Y<sub>4</sub>NiPt<sub>3</sub> [Pmm2] by DFT-r2SCAN => Y 4d partial density of states at the Fermi level per eV per Y atom 0.84, Ni 3d partial density of states at the Fermi level per eV per Ni atom 0.38, Pt 5d partial density of states at the Fermi level per eV per Pt atom 0.13
Ti<sub>6</sub>Al<sub>7</sub> [R-3m] by DFT-r2SCAN => Ti 3d partial density of states at the Fermi level per eV per Ti atom 0.94, Al 3p partial density of states at the Fermi level per eV per Al atom 0.073
Mg<sub>2</sub>ZnGa<sub>9</sub> [P4/mmm] by DFT-r2SCAN => Zn 3d partial density of states at the Fermi level per eV per Zn atom 0.011, Ga 4s partial density of states at the Fermi level per eV per Ga atom 0.11, Ga 4p partial density of states at the Fermi level per eV per Ga atom 0.25
AuGeSi [Amm2] by DFT-r2SCAN => Au 5d partial density of states at the Fermi level per eV per Au atom 0.032, Ge 4s partial density of states at the Fermi level per eV per Ge atom 0.041, Ge 4p partial density of states at the Fermi level per eV per Ge atom 0.17, Si 3p partial density of states at the Fermi level per eV per Si atom 0.12
L21 TmPd2In by DFT-r2SCAN => Tm 5d partial density of states at the Fermi level per eV per Tm atom 0.55, Pd 4d partial density of states at the Fermi level per eV per Pd atom 0.22, In 5s partial density of states at the Fermi level per eV per In atom 0.047, In 5p partial density of states at the Fermi level per eV per In atom 0.56
orthorhombic Zr3AgN [#63] by DFT-r2SCAN => Zr 4d partial density of states at the Fermi level per eV per Zr atom 0.90, Ag 4d partial density of states at the Fermi level per eV per Ag atom 0.11, N 2p partial density of states at the Fermi level per eV per N atom 0.055
LaRuZn11 [C2/m] by DFT-r2SCAN => La 5d partial density of states at the Fermi level per eV per La atom 0.96, La 4f partial density of states at the Fermi level per eV per La atom 0.091, Ru 4d partial density of states at the Fermi level per eV per Ru atom 1.03, Zn 3d partial density of states at the Fermi level per eV per Zn atom 0.009
Sr<sub>3</sub>Rh<sub>7</sub>Cu<sub>2</sub> [R-3m] by DFT-r2SCAN => Sr 4d partial density of states at the Fermi level per eV per Sr atom 0.17, Rh 4d partial density of states at the Fermi level per eV per Rh atom 1.02, Cu 3d partial density of states at the Fermi level per eV per Cu atom 0.25